Simulation summary

| crystal | symmetry | method | result |
|---|---|---|---|
| MgNi4CoO8 | P-1, No. 2 | r²SCAN+U shifted to the HSE06 gap | static refractive index n(0) 2.41; ion-clamped dielectric constant 5.81; refractive index at 589 nm 2.65; Δn(λ → ∞) 0.280; birefringence (λ = 589 nm) 0.382; energy at which direct absorption first reaches 1 per micrometre 2.57 eV |
| Cu2HfTeSe2 | C2/m | r²SCAN shifted to the HSE06 gap | static refractive index n(0) 3.23; ion-clamped dielectric constant 10.4; refractive index at 589 nm 3.88; Δn(λ → ∞) 0.162; birefringence (λ = 589 nm) 0.545; energy at which direct absorption first reaches 1 per micrometre 1.22 eV |
| SrCu2SiS4 | I-42m, No. 121 | r²SCAN shifted to the HSE06 gap | static refractive index n(0) 2.43; ion-clamped dielectric constant 5.93; refractive index at 589 nm 2.57; Δn(λ → ∞) 0.166; birefringence (λ = 589 nm) 0.204; energy at which direct absorption first reaches 1 per micrometre 3.23 eV |
| MgSnF6 | R-3 | r²SCAN shifted to the HSE06 gap | static refractive index n(0) 1.41; ion-clamped dielectric constant 1.98; refractive index at 589 nm 1.42; Δn(λ → ∞) 0.001; birefringence (λ = 589 nm) 0.001; Abbe number 95 |
| C20H18N2O8 | P-1 | r²SCAN+rVV10 shifted to the HSE06 gap | static refractive index n(0) 1.81; ion-clamped dielectric constant 3.29; refractive index at 589 nm 1.89; Δn(λ → ∞) 0.646; birefringence (λ = 589 nm) 0.774; Abbe number 13 |
| Fr2AgIrF6 | Fm-3m, No. 225 | r²SCAN shifted to the HSE06 gap | static refractive index n(0) 1.71; ion-clamped dielectric constant 2.92; refractive index at 589 nm 1.73; Abbe number 49; energy at which direct absorption first reaches 1 per micrometre 5.50 eV; theoretical absorption onset relative to the band gap 2.00 eV |
| Li2Fe2Cl7 | C2/m, No. 12 | r²SCAN+U+rVV10 shifted to the HSE06 gap | static refractive index n(0) 2.10; ion-clamped dielectric constant 4.39; refractive index at 589 nm 1.45; Δn(λ → ∞) 1.102; birefringence (λ = 589 nm) 1.244; energy at which direct absorption first reaches 1 per micrometre 1.08 eV |
| Na2HgPdF8 | P2/m, No. 10 | r²SCAN shifted to the HSE06 gap | static refractive index n(0) 1.61; ion-clamped dielectric constant 2.60; refractive index at 589 nm 1.64; Δn(λ → ∞) 0.079; birefringence (λ = 589 nm) 0.085; Abbe number 31 |